DFT results

crystal	space group	system	method	remark	core-level shift in the initial-state approximation [eV]
distrontium copper trioxide	Immm, orthorhombic	Cu 2p core level, reference: copper, in space group 225	r2SCAN	Divalent Cu's line probably comes out about 2 eV too low, so even the shift's sign may be wrong	0.14
trirutile iron(III) tellurate	-	Fe 2p core level, reference: LaFePO, in space group 129	r2SCAN	-	1.26